Simulation summary

| formula | space group | case | theory | remark | result |
|---|---|---|---|---|---|
| (10-13) hcp Xe surface | P63/mmc | - | r2SCAN+rVV10 | - | surface energy 0.07 J/m² |
| nesquehonite (MgCO3·3H2O) | - | - | r2SCAN+rVV10 | - | nearest neighbours (H–O) 0.97 Å; nearest neighbours (C–O) 1.27 Å; nearest neighbours (Mg–O) 2.01 Å |
| C18H18SiSn | P-1 | - | r2SCAN+rVV10 shifted to the HSE06 gap | - | refractive index at 589 nm (at 45° from b) 1.78; refractive index at 589 nm (at 27° from a) 1.85; refractive index at 589 nm (another way at 45° from b) 1.93 |
| Pt2Si(112) on CdZnTe2(100) [zincblende (110)] | - | - | r2SCAN+rVV10 | this method failed a lab check: work of separation | work of separation 1.06 J/m² |
| Al3Hf2Mn4 | P-3m1 | - | vdW-DF-C09 | doubtful: it includes the strain energy of another functional's geometry | formation energy -0.24 eV per atom |
| Br6In2U | P21/c | - | r2SCAN+U | - | volume 37.3 Å³ per atom |
| Ni2PtRh3 | C2/m | - | r2SCAN | - | magnetisation 0.63 T; spin polarisation at Fermi level -22 % |
| Np2RbS8Sb | Cm | - | r2SCAN+rVV10 shifted to the HSE06 gap | - | calculated onset above band gap 0.33 eV; onset of direct absorption at 10 per μm 2.63 eV; direct absorption at 589 nm 0.14 per μm; efficiency of an ideal solar cell 0.5 μm thick by direct absorption 15.1 % |
| beta-Ga2O3 | C2/m | S on O's site next to interstitial Ga | r2SCAN | S_O–Ga_i(+5) may not be converged | binding energy (positive if they attract) (S_O(+2) + Ga_i(+3) → S_O–Ga_i(+5)) -0.93 eV |
| Al3O2Y9 | P-3m1 | - | r2SCAN | - | shear modulus 42.7 GPa; Young's modulus 107 GPa; Poisson ratio 0.25; density 4.67 g/cm³; hydrostatic bulk modulus 72.5 GPa; universal anisotropy index 0.18 |
| Co2La2O5 | C2/c | - | N12 | doubtful: it includes the strain energy of another functional's geometry | formation energy -2.18 eV per atom |
| BaGaHSn | P3m1 | v(H) | r2SCAN with HSE06 band edges | - | zero phonon line (electron capture at charge +1) 0.46 eV; relaxation energy (electron capture at charge +1) 0.25 eV; mean phonon energy (electron capture at charge +1) 22 meV; lower bound on the Huang Rhys factor (electron capture at charge +1) 11.1; classical barrier to nonradiative capture (electron capture at charge +1) 0.04 eV |
| Ag5BiSe4 | Immm | electrons | r2SCAN + spin-orbit coupling | The undoped crystal's own electrons and holes change the coefficient by 10 μV/K or more up to 10¹⁹ per cm³ at 300 K, up to 10²⁰ at 600 K and up to 10²⁰ at 900 K, and the second set's often at heavier doping and lower temperature too. Those values hang on the gap, and on giving electrons and holes the same relaxation time. r2SCAN usually makes a gap too narrow. HSE06 gives these bands a gap of 0.43 eV | highest power factor over relaxation time (with a coefficient of at least 100 microvolt per K, 300 K) 7.8 ×10¹⁰ W/(m K² s); highest power factor over relaxation time (with a coefficient of at least 100 microvolt per K, 600 K) 35 ×10¹⁰ W/(m K² s) |
| Rb2TlAlSb2 | Ibam | - | r2SCAN+rVV10 | - | energy above hull 30 meV/atom; cohesive energy 2.65 eV/atom; density 4.99 g/cm³; formation energy with spin-orbit coupling -0.419 eV/atom |
| (010) HfO12Pb2PtSn2 surface | P2/c | - | r2SCAN | - | surface ionization energy 6.76 eV |
| CdO4SnZn | P2/m | - | HSE06 | - | onset of strong absorption (10 per μm) 3.946 eV; reflectance at 589 nm 11.74 %; refractive index at 589 nm 2.042; extinction coefficient at 589 nm 0.000; refractive index at 193 nm 2.139; extinction coefficient at 193 nm 0.491 |